Q: What does MACE-MPA-0+D3(BJ) (machine-learned potential) give for SnGeCO6 (P312)?
A: The lowest ω_opt(Γ) (< 0 if imaginary) is -625.1 cm-1.

Q: What does DFT-HSE06 give for NbRuBi (F-43m)?
A: The lowest ω_opt(Γ) (< 0 if imaginary) is 167.0 cm-1.

Task: estimate the PET-OMat-S (machine-learned potential) result for V4ZnAlN2 (P-6m2).
Answer: lowest ω_opt(Γ) (< 0 if imaginary) 88.85 cm-1

Q: What does PET-OMat-S (machine-learned potential) give for Heusler TiCu2Al ((001) plane strained biaxially by -0.8%)?
A: The lowest ω_opt(Γ) (< 0 if imaginary) is 141.9 cm-1.